Task: estimate the r2SCAN+D4 result for Cl6 I1 P1 (P-42<sub>1</sub>m, no. 113).
Answer: volume of the conventional unit cell (16 atoms) 490.1 Å³

Task: estimate the PET-OMat-S (machine-learned potential) result for 9R-BaRuO3 (R-3m).
Answer: volume of the conventional unit cell (hexagonal axes) 638.8 Å³ and number of formula units Z 9